{"formula": "Y2SiBr", "sg": "R-3m, rhombohedral", "xc": "DFT (r2SCAN)", "unit-cell volume (hexagonal axes) [Å³]": 315.4, "number of atoms in the cell": 12, "volume per atom [Å³]": 26.28}
{"formula": "Ba2YTaO6", "sg": "Fm-3m, cubic", "xc": "DFT (r2SCAN)", "unit-cell volume (Z = 4) [Å³]": 605.2}
{"formula": "Fe5Sn", "sg": "P2/m, monoclinic", "xc": "DFT (PBEsol)", "unit-cell volume (6 atoms) [Å³]": 74.55}
{"formula": "LaNi2Bi2", "sg": "P4/nmm, tetragonal", "xc": "DFT (r2SCAN)", "unit-cell volume [Å³]": 220.3, "number of formula units Z": 2}
{"formula": "Fe3As", "sg": "P63/mmc, hexagonal", "xc": "DFT (r2SCAN)", "unit-cell volume (8 atoms) [Å³]": 101.0}
{"formula": "Zr3Pd2In", "sg": "P4/mmm", "xc": "MACE-MPA-0 (machine-learned potential)", "unit-cell volume [Å³]": 118.4, "number of atoms in the cell": 6, "volume per atom [Å³]": 19.73}
{"formula": "CHN5O3", "sg": "Cc, monoclinic", "xc": "rVV10", "unit-cell volume (Z = 4) [Å³]": 437.3, "volume per atom [Å³]": 10.93}
{"formula": "GeO2", "sg": "Ama2, orthorhombic", "xc": "PET-OMAD-S (machine-learned potential)", "unit-cell volume [Å³]": 393.6, "number of atoms in the cell": 24, "volume per atom [Å³]": 16.40}
{"formula": "CaAu4P2", "sg": "P42/mnm", "xc": "DFT (PBEsol)", "unit-cell volume [Å³]": 259.6, "number of formula units Z": 2, "volume per atom [Å³]": 18.54}
{"formula": "CsCl-type ZrPd", "xc": "DFT (PBE)", "unit-cell volume (Z = 1) [Å³]": 37.63, "volume per atom [Å³]": 18.82}
{"formula": "SrSc2HfGe2", "sg": "I4mm, tetragonal", "xc": "SevenNet-l3i5 (machine-learned potential)", "unit-cell volume [Å³]": 283.2, "number of atoms in the cell": 12, "volume per atom [Å³]": 23.60}
{"formula": "HfZr2C", "sg": "Cm, monoclinic", "xc": "DFT (r2SCAN)", "unit-cell volume [Å³]": 2936, "number of atoms in the cell": 160, "volume per atom [Å³]": 18.35}
{"formula": "Ni2CuIn", "sg": "I-4m2, tetragonal", "xc": "DFT (PBEsol)", "unit-cell volume [Å³]": 102.3, "number of atoms in the cell": 8}
{"formula": "Hf2TiSiGe", "sg": "Cm", "xc": "DFT (PBEsol)", "unit-cell volume (20 atoms) [Å³]": 348.2}
{"formula": "Na21MgZr12O35(NO2)", "sg": "Pm, monoclinic", "xc": "hybrid DFT (HSE06)", "unit-cell volume [Å³]": 910.1, "number of formula units Z": 1}
{"formula": "Na3As-type Na3Sb", "xc": "DFT (r2SCAN)", "unit-cell volume [Å³]": 233.0, "number of atoms in the cell": 8}
{"formula": "TeI", "sg": "P-3m1, trigonal", "xc": "vdW-DF-cx", "unit-cell volume [Å³]": 151.6, "number of atoms in the cell": 4, "volume per atom [Å³]": 37.89}
{"formula": "rutile MoO2", "sg": "P42/mnm", "xc": "MACE-MPA-0 (machine-learned potential)", "unit-cell volume [Å³]": 73.18, "number of atoms in the cell": 6}
{"formula": "InGaMgO4", "sg": "R3m, rhombohedral", "xc": "DFT (PBE)", "unit-cell volume (hexagonal axes) [Å³]": 253.6, "number of formula units Z": 3, "volume per atom [Å³]": 12.08}
{"formula": "TaSiGe2", "sg": "P-4m2, tetragonal", "xc": "DFT (PBE)", "unit-cell volume (4 atoms) [Å³]": 96.12}
{"formula": "Rb3CoS3", "sg": "C2/m, monoclinic", "xc": "DFT (r2SCAN)", "unit-cell volume [Å³]": 870.0, "number of formula units Z": 4}
{"formula": "Sc2In2N", "sg": "R-3m", "xc": "DFT (r2SCAN)", "unit-cell volume (hexagonal axes, 15 atoms) [Å³]": 284.8, "volume per atom [Å³]": 18.99}
{"formula": "CaBePH", "sg": "P3m1, trigonal", "xc": "MACE-MPA-0 (machine-learned potential)", "unit-cell volume [Å³]": 54.30, "number of formula units Z": 1}
{"formula": "Nb2O3", "sg": "R-3c, rhombohedral", "xc": "DFT (r2SCAN)", "unit-cell volume (hexagonal axes) [Å³]": 348.9, "number of atoms in the cell": 30}
{"formula": "Al2Co2Ni2CuAg", "sg": "Cmmm", "xc": "DFT (PBEsol)", "unit-cell volume (Z = 2) [Å³]": 189.7}
{"formula": "rhombohedral CsGeBr3", "xc": "MACE-MPA-0 (machine-learned potential)", "unit-cell volume (hexagonal axes) [Å³]": 583.1, "number of formula units Z": 3, "volume per atom [Å³]": 38.88}
{"formula": "La24Ga7VO48", "sg": "Cm, monoclinic", "xc": "r2SCANh", "unit-cell volume [Å³]": 2522, "number of formula units Z": 2}
{"formula": "SrTeF6", "sg": "C2/m, monoclinic", "xc": "r2SCAN+D3(BJ)+SOC", "unit-cell volume [Å³]": 334.5, "number of formula units Z": 2}
{"formula": "TaW4S8Se2", "sg": "Cm, monoclinic", "xc": "rVV10", "unit-cell volume (Z = 2) [Å³]": 581.6}
{"formula": "KAg2PS4", "sg": "I-42m, tetragonal", "xc": "PBE0", "unit-cell volume [Å³]": 370.2, "number of formula units Z": 2, "volume per atom [Å³]": 23.14}
{"formula": "SnS2", "sg": "I-42d, tetragonal", "xc": "WC", "remark": "doubtful: it relaxed to a cell whose proportions differ from the given one's by over 8%", "unit-cell volume (12 atoms) [Å³]": 322.4}
{"formula": "BaIr2As2", "sg": "I4/mmm, tetragonal", "xc": "PET-MAD-S 1.6 (machine-learned potential)", "unit-cell volume (10 atoms) [Å³]": 214.2}